Simulation summary

NbRu2Zn intermetallic (Immm)
functional: PET-OMAD-S (machine-learned potential)
volume of the conventional unit cell: 114.0 Å³
number of formula units Z: 2

Cd2 S2 Te1 Zn1 (P3m1)
functional: PET-OMAD-S+D3(BJ) (machine-learned potential)
volume of the conventional unit cell: 149.2 Å³
number of atoms in the cell: 6

magnesium gold phosphide MgAuP (P63/mmc)
functional: BLYP
volume of the conventional unit cell: 120.0 Å³
number of formula units Z: 2
volume per atom: 20.00 Å³

Nb2AlC MAX phase (P63/mmc)
functional: MS0
volume of the conventional unit cell: 115.8 Å³
number of formula units Z: 2
volume per atom: 14.48 Å³

K1 S2 Se2 Si1 Y1 (P21)
functional: HSE06
volume of the conventional unit cell: 375.2 Å³
number of atoms in the cell: 14
volume per atom: 26.80 Å³

TiVPtZn intermetallic (F-43m)
functional: r²SCAN
volume of the conventional unit cell: 234.6 Å³
number of formula units Z: 4
volume per atom: 14.66 Å³

PtAu3 intermetallic (R-3m)
functional: r2SCAN+rVV10
volume of the conventional unit cell (hexagonal axes, Z = 3): 199.3 Å³

magnesium tungsten oxide Mg2W3O8 (P63mc)
functional: r²SCAN
volume of the conventional unit cell (Z = 2): 286.5 Å³

Cu1 H12 N2 O6 Sn1 (P-1)
functional: rev-vdW-DF2
volume of the conventional unit cell (22 atoms): 170.3 Å³

BeMn2Se2Te (P3m1)
functional: MACE-MPA-0 (machine-learned potential)
remark: not the ground state
volume of the conventional unit cell (Z = 1): 151.8 Å³

LaYAgZn (P4mm)
functional: r²SCAN
volume of the conventional unit cell: 100.2 Å³
number of atoms in the cell: 4

calcium yttrium aluminum oxide CaY2AlO (P4/mmm)
functional: r²SCAN
volume of the conventional unit cell (5 atoms): 106.3 Å³
volume per atom: 21.26 Å³